Simulation summary

With DFT (r2SCAN), we obtain for Pd8La (I4/mmm, no. 139) (remark: metallic, and in good metals electrons carry most of the heat) a ratio of bulk modulus to shear modulus of 4.15, a longitudinal sound velocity v_L of 4.16 km s⁻¹, a shear wave velocity of 1.78 km s⁻¹, an average sound speed v_avg of 2.01 km s⁻¹, a θ_D of 235 K and a minimum lattice contribution to the thermal conductivity of 0.66 W/m·K.
With r²SCAN with HSE06 band edges, we obtain for a tellurium antisite on the selenium site (Te_{Se}) in AlCuTeSe (Cc, no. 9) (at the defect's most favorable μ limit) a defect formation energy at the valence band maximum (q = 0) of 0.06 eV, a defect formation energy at the valence band maximum (q = -1) of 2.72 eV and a defect formation energy at the valence band maximum (q = -2) of 4.61 eV.
With r²SCAN+U, we obtain for RhCoAgF6 (P312, no. 149) (at T = 600 K) a lattice thermal conductivity κ_L in the a direction of 1.3 W/m·K, a κ_L,b of 1.3 W/m·K and a lattice thermal conductivity along [001] of 0.62 W/m·K.
With hybrid DFT (HSE06), we obtain for Mo2BaF8 (Immm, no. 71) a theoretical energy gap of 4.23 eV.
Calculations on C12H14Cl2I4N2Pb (P2_1/c, no. 14) with r²SCAN+rVV10 shifted to the HSE06 gap yield a lowest photon energy with direct absorption coefficient α_dir ≥ 1 μm⁻¹ of 2.86 eV, a theoretical onset energy in excess of the band gap E_g of 0.00 eV, a lowest photon energy with direct absorption coefficient α_dir ≥ 10 μm⁻¹ of 3.63 eV, a linear absorption coefficient (direct transitions, 589 nm) of 0.00 per μm and a limiting efficiency of a 0.5-micrometre-thick solar cell based on the direct absorption spectrum of 5.8 %.
Calculations on Rh12NiFe3 (P4/mmm, no. 123) with DFT (r2SCAN) yield an average Bader volume of Fe of 9.8 Å^3, an average Bader volume of Ni of 10.3 Å^3 and an average Bader volume of Rh of 14.5 Å^3.
Calculations on Sn2CaO5 (Cmcm, no. 63) (at T = 300 K) with DFT (r2SCAN) yield a lattice thermal conductivity of 4.9 W/m·K, a phonon thermal conductivity of the isotopically pure crystal of 4.9 W/m·K, a phonon thermal conductivity for a grain size of 100 nm of 3.6 W/m·K, a lattice contribution to the thermal diffusivity of 2.2 mm²/s, a constant-volume heat capacity of 2.24 MJ/(m³ K) and a heat-capacity-weighted anharmonic phonon linewidth as a percentage of frequency of 3.1.
Calculations on RuScAg2O5 (Pnma, no. 62) with DFT (r2SCAN) yield a density ρ of 6.38 g/cm3, an E_hull (compound itself excluded from the hull) of 200 meV/atom and a cohesive energy per atom of 4.72 eV atom⁻¹.
With DFT (r2SCAN), we obtain for In6Ag6La (Immm, no. 71) a lightness in the CIE L*a*b* color space of 86, an a* (CIELAB colour) of 3, a CIE 1976 b* coordinate of 2 and a CIELAB chroma of 4.
With r²SCAN+U, we obtain for Cr3MnP6Te2O24 (P1, no. 1) an electron effective mass at 12° from [10−1] of 21 m0.
With AM05, we obtain for Pt2USi2 (P4/nmm, no. 129) (remark: doubtful: it includes the strain energy of another functional's geometry) an E_form of -0.76 eV atom⁻¹.
With r²SCAN+rVV10, we obtain for Bi5Ca2Sr5 (C2/m, no. 12) an E_form of -1.02 eV atom⁻¹.
Experiment gives V2O5 (Pmmn) a band gap of 2.23 eV. Calculations on V2O5 (Fdd2) with hybrid DFT (HSE06) yield a theoretical energy gap of 4.34 eV.
With DFT (r2SCAN), we obtain for orthorhombic Mo3Lu2O12 a stiffness matrix element C11 of 40.9 GPa, a stiffness matrix element C12 of 7.4 GPa, a stiffness matrix element C13 of 5.3 GPa, a stiffness matrix element C22 of 80.7 GPa, a stiffness matrix element C23 of 44.9 GPa and a stiffness matrix element C33 of 79.3 GPa.
Calculations on Al9Ir3Sc2 (Cmcm, no. 63) with DFT (r2SCAN) yield a number of 3d electrons per scandium atom in filled states of 2.0, a centre of gravity of the occupied Sc 3d states with respect to the Fermi energy of -1.85 eV, a number of 5d electrons per iridium atom in filled states of 8.2, a centre of gravity of the occupied Ir 5d states with respect to the Fermi energy of -3.37 eV, a number of 3p electrons per aluminum atom in filled states of 2.2 and a centre of gravity of the occupied Al 3p states with respect to the Fermi energy of -3.76 eV.
With hybrid DFT (HSE06), we obtain for a (100) slab of Ba2As2S5 (Pca2_1, no. 29) (terminated by S (out of AsS) over As (out of AsS), S, S, Ba2S, As2S, S, Ba2S, S, S, AsS, AsS, S, S, Ba2S, S, As2S, Ba2S, S, S, AsS, AsS and S, from the bulk band edges) a surface electron affinity of 3.65 eV.
With r²SCAN+rVV10, we obtain for Rb5As2I2 (Cmce, no. 64) an As 4s partial density of states at the Fermi level per eV per As atom of 0.001, an As 4p partial density of states at the Fermi level per eV per As atom of 2.39 and an I 5p partial density of states at the Fermi level per eV per I atom of 0.018.
With DFT (r2SCAN), we obtain for a (001) slab of Sr5Ge3 (I4/mcm, no. 140) (terminated by Ge over 2 Sr) a workfunction of 4.09 eV.
With DFT (r2SCAN), we obtain for alpha-cristobalite GeO2 a net magnetic moment μ of 0.00 Bohr magnetons per atom.
Calculations on Al2MgCl8 (C2/c, no. 15) with r²SCAN+rVV10 yield a first moment of the normalized magnesium partial phonon density of states of 235 cm-1, a first moment of the normalized aluminum partial phonon density of states of 363 cm-1 and a first moment of the normalized chlorine partial phonon density of states of 178 cm-1.
Calculations on electrons in Ba2La2O5 (Pnma) with r²SCAN + SOC yield a thermoelectric power at 600 K and a carrier density of 1e+18 cm⁻³ of -514 μV K⁻¹, a thermoelectric power at 600 K and a carrier density of 1e+19 cm⁻³ of -318 μV K⁻¹, a thermoelectric power at 600 K and a carrier density of 1e+20 cm⁻³ of -138 μV K⁻¹ and a thermoelectric power at 600 K and a carrier density of 1e+21 cm⁻³ of -31 μV K⁻¹.
Calculations on Al4Fe3Mn (P4/mmm, no. 123) with DFT (r2SCAN) yield a V/N of 13.0 Å^3/atom.
Calculations on the 99Ru Mössbauer spectrum of Sc3Ru4Ga (P4/mmm) with DFT (r2SCAN) yield an average isomer shift relative to Ru metal of -0.25 mm/s.
With LDA+U, we obtain for CdCuKS2 (Cmme, no. 67) a mean electronic dielectric constant ε_∞ of 5.249 and an orientationally averaged refractive index in the long-wavelength limit of 2.291.
With r²SCAN+rVV10 shifted to the HSE06 gap, we obtain for C8H22MnSi2 (P-1) a refractive index at 589 nm for light polarized at 5° to b of 1.67, a refractive index (589 nm, 29° from c) of 1.68 and a RI at 589 nm (vibration direction 14° from a) of 1.71.
With DFT (r2SCAN), we obtain for Ca3SiO4Br2 (P-1, no. 2) an energy above the convex hull of 17 meV/atom, a cohesive energy per atom of 5.51 eV atom⁻¹ and a density ρ of 3.45 g/cm3.
With r²SCAN+U, we obtain for Li2FeF4 (P42/mnm) a net magnetic moment μ of 0.00 Bohr magnetons per atom.
With DFT (r2SCAN), we obtain for AgPd12B4 (Im-3, no. 204) a V/N of 13.8 Å^3/atom.
With DFT (PBEsol), we obtain for SnBe2SiAs4 (I-4, no. 82) (+0.8% isotropic strain within the (110) plane) a minimum optical phonon frequency ω_min at the Γ point (imaginary modes negative) of 91.46 cm-1.
With hybrid DFT (HSE06), we obtain for rock-salt SrPo a theoretical energy gap of 2.25 eV.
With hybrid DFT (HSE06), we obtain for Cs7SbTe2 (P2/m, no. 10) a theoretical E_g (direct) of 0.92 eV and a theoretical fundamental gap including spin–orbit effects of 0.86 eV.
With DFT (r2SCAN), we obtain for CoAsS (P2_13, no. 198) (at T = 300 K) an ω at 50% κ_ph accumulation (100 nm grains) of 124 cm-1 and an ω at 90% κ_ph accumulation (100 nm grains) of 211 cm-1.